Simulation summary

Re7B3 (P63mc) by the Boltzmann equation for a metal (r2SCAN, scaled by Ziman's formula, with PBEsol's spin-orbit correction) => phonon-limited resistivity at 77 K by Ziman's formula in r2SCAN, with any correction for spin-orbit coupling 16.42 μΩ cm